formula & space group & method & result \\
\hline
LaMnOTe2 & C2/m & r2SCAN meta-GGA & E_above_hull 61 meV per atom; cohesive energy of the solid 4.74 eV atom⁻¹; D(E$_F$) 0.23 per eV per atom; unrenormalized Sommerfeld coefficient γ$_0$ 2.70 mJ/(mol K²); D$_{calc}$ 6.60 g cm⁻³; SOC-corrected formation energy -1.830 eV atom⁻¹ \\
RhMn$_2$V & P4/mmm & r2SCAN meta-GGA & E_above_hull 0.0 meV per atom; cohesive energy of the solid 4.55 eV atom⁻¹; D(E$_F$) 0.39 per eV per atom; unrenormalized Sommerfeld coefficient γ$_0$ 3.64 mJ/(mol K²); D$_{calc}$ 7.97 g cm⁻³ \\
La$_5$Te$_6$ & C2/m & r2SCAN+rVV10 & E_above_hull 13 meV per atom; cohesive energy of the solid 5.14 eV atom⁻¹; D(E$_F$) 0.53 per eV per atom; unrenormalized Sommerfeld coefficient γ$_0$ 13.9 mJ/(mol K²); D$_{calc}$ 6.09 g cm⁻³; SOC-corrected formation energy -1.842 eV atom⁻¹ \\
Ir2In3 & Immm & r2SCAN meta-GGA & E_above_hull 43 meV per atom; cohesive energy of the solid 4.50 eV atom⁻¹; D(E$_F$) 0.39 per eV per atom; unrenormalized Sommerfeld coefficient γ$_0$ 4.65 mJ/(mol K²); D$_{calc}$ 12.69 g cm⁻³; SOC-corrected formation energy -0.192 eV atom⁻¹ \\
Zn$_5$Au$_3$ & C2/m & r2SCAN meta-GGA & E_above_hull 23 meV per atom; cohesive energy of the solid 2.39 eV atom⁻¹; D(E$_F$) 0.14 per eV per atom; unrenormalized Sommerfeld coefficient γ$_0$ 2.72 mJ/(mol K²); D$_{calc}$ 12.04 g cm⁻³; SOC-corrected formation energy -0.195 eV atom⁻¹ \\
CaLaIrZn & Amm2 & r2SCAN meta-GGA & E_above_hull 0.0 meV per atom; cohesive energy of the solid 4.19 eV atom⁻¹; D(E$_F$) 0.60 per eV per atom; unrenormalized Sommerfeld coefficient γ$_0$ 5.68 mJ/(mol K²); D$_{calc}$ 7.37 g cm⁻³; SOC-corrected formation energy -0.519 eV atom⁻¹ \\
Ca2Ir2Sn3 & C2/m & r2SCAN meta-GGA & E_above_hull 58 meV per atom; cohesive energy of the solid 4.60 eV atom⁻¹; D(E$_F$) 0.36 per eV per atom; unrenormalized Sommerfeld coefficient γ$_0$ 5.95 mJ/(mol K²); D$_{calc}$ 8.69 g cm⁻³; SOC-corrected formation energy -0.562 eV atom⁻¹ \\
Au$_2$PdY$_3$ & P4/mmm & r2SCAN meta-GGA & E_above_hull 45 meV per atom; cohesive energy of the solid 4.79 eV atom⁻¹; D(E$_F$) 0.65 per eV per atom; unrenormalized Sommerfeld coefficient γ$_0$ 9.24 mJ/(mol K²); D$_{calc}$ 9.43 g cm⁻³; SOC-corrected formation energy -0.920 eV atom⁻¹ \\
NbTaSi & Fmmm & r2SCAN meta-GGA & E_above_hull 30 meV per atom; cohesive energy of the solid 6.97 eV atom⁻¹; D(E$_F$) 0.52 per eV per atom; unrenormalized Sommerfeld coefficient γ$_0$ 3.66 mJ/(mol K²); D$_{calc}$ 10.35 g cm⁻³; SOC-corrected formation energy -0.628 eV atom⁻¹ \\
CuYbRb$_2$Cl$_6$ & Fm$\bar{3}$m & r2SCAN+rVV10 & E_above_hull 0.0 meV per atom; cohesive energy of the solid 3.67 eV atom⁻¹; D(E$_F$) 0.52 per eV per atom; unrenormalized Sommerfeld coefficient γ$_0$ 12.3 mJ/(mol K²); D$_{calc}$ 3.94 g cm⁻³; SOC-corrected formation energy -2.089 eV atom⁻¹ \\
Pd$_2$MnMg & P4/mmm & r2SCAN meta-GGA & E_above_hull 34 meV per atom; cohesive energy of the solid 3.88 eV atom⁻¹; D(E$_F$) 0.28 per eV per atom; unrenormalized Sommerfeld coefficient γ$_0$ 2.64 mJ/(mol K²); D$_{calc}$ 7.92 g cm⁻³ \\
RhNi$_2$Co & I$\bar{4}$m2 & r2SCAN meta-GGA & E_above_hull 0.0 meV per atom; cohesive energy of the solid 4.88 eV atom⁻¹; D(E$_F$) 0.82 per eV per atom; unrenormalized Sommerfeld coefficient γ$_0$ 7.68 mJ/(mol K²); D$_{calc}$ 9.96 g cm⁻³ \\
GaIn$_3$Zn$_4$La$_2$ & P$\bar{4}$m2 & r2SCAN meta-GGA & E_above_hull 54 meV per atom; cohesive energy of the solid 2.86 eV atom⁻¹; D(E$_F$) 0.30 per eV per atom; unrenormalized Sommerfeld coefficient γ$_0$ 7.1 mJ/(mol K²); D$_{calc}$ 7.16 g cm⁻³ \\
Ca$_2$Si$_3$ & Cmcm & r2SCAN meta-GGA & E_above_hull 42 meV per atom; cohesive energy of the solid 4.10 eV atom⁻¹; D(E$_F$) 0.42 per eV per atom; unrenormalized Sommerfeld coefficient γ$_0$ 4.90 mJ/(mol K²); D$_{calc}$ 2.51 g cm⁻³ \\
PdRh$_3$Sc$_4$ & R$\bar{3}$m & r2SCAN meta-GGA & E_above_hull 16 meV per atom; cohesive energy of the solid 5.58 eV atom⁻¹; D(E$_F$) 0.56 per eV per atom; unrenormalized Sommerfeld coefficient γ$_0$ 10.56 mJ/(mol K²); D$_{calc}$ 7.32 g cm⁻³ \\
ZnCuV & I4mm & r2SCAN meta-GGA & E_above_hull 21 meV per atom; cohesive energy of the solid 3.40 eV atom⁻¹; D(E$_F$) 0.42 per eV per atom; unrenormalized Sommerfeld coefficient γ$_0$ 3.00 mJ/(mol K²); D$_{calc}$ 7.62 g cm⁻³ \\
Y$_5$GeAs$_4$ & I4/m & r2SCAN meta-GGA & E_above_hull 56 meV per atom; cohesive energy of the solid 5.19 eV atom⁻¹; D(E$_F$) 0.36 per eV per atom; unrenormalized Sommerfeld coefficient γ$_0$ 8.5 mJ/(mol K²); D$_{calc}$ 5.47 g cm⁻³ \\
ZrSc$_7$ & Pmm2 & r2SCAN meta-GGA & E_above_hull 7 meV per atom; cohesive energy of the solid 4.23 eV atom⁻¹; D(E$_F$) 0.85 per eV per atom; unrenormalized Sommerfeld coefficient γ$_0$ 16.08 mJ/(mol K²); D$_{calc}$ 3.41 g cm⁻³ \\
GaRuSc & P$\bar{6}$2m & r2SCAN meta-GGA & E_above_hull 64 meV per atom; cohesive energy of the solid 4.99 eV atom⁻¹; D(E$_F$) 0.66 per eV per atom; unrenormalized Sommerfeld coefficient γ$_0$ 4.68 mJ/(mol K²); D$_{calc}$ 7.26 g cm⁻³ \\
Mg4Rh & I4/m & r2SCAN meta-GGA & E_above_hull 9 meV per atom; cohesive energy of the solid 2.74 eV atom⁻¹; D(E$_F$) 0.32 per eV per atom; unrenormalized Sommerfeld coefficient γ$_0$ 3.75 mJ/(mol K²); D$_{calc}$ 3.51 g cm⁻³ \\
In$_5$Zr & Cm & r2SCAN meta-GGA & E_above_hull 119 meV per atom; cohesive energy of the solid 3.07 eV atom⁻¹; D(E$_F$) 0.48 per eV per atom; unrenormalized Sommerfeld coefficient γ$_0$ 6.84 mJ/(mol K²); D$_{calc}$ 7.62 g cm⁻³ \\
LiMgPdSn-type GaCoFeMn & - & r2SCAN meta-GGA & E_above_hull 161 meV per atom; cohesive energy of the solid 3.94 eV atom⁻¹; D(E$_F$) 0.44 per eV per atom; unrenormalized Sommerfeld coefficient γ$_0$ 4.12 mJ/(mol K²); D$_{calc}$ 8.19 g cm⁻³ \\
Sn$_2$Ag & I4/mmm & r2SCAN meta-GGA & E_above_hull 171 meV per atom; cohesive energy of the solid 2.96 eV atom⁻¹; D(E$_F$) 0.39 per eV per atom; unrenormalized Sommerfeld coefficient γ$_0$ 2.73 mJ/(mol K²); D$_{calc}$ 8.06 g cm⁻³; SOC-corrected formation energy 0.176 eV atom⁻¹ \\
Al$_3$GaCo$_3$ & R$\bar{3}$m & r2SCAN meta-GGA & E_above_hull 111 meV per atom; cohesive energy of the solid 4.32 eV atom⁻¹; D(E$_F$) 0.37 per eV per atom; unrenormalized Sommerfeld coefficient γ$_0$ 6.09 mJ/(mol K²); D$_{calc}$ 6.06 g cm⁻³ \\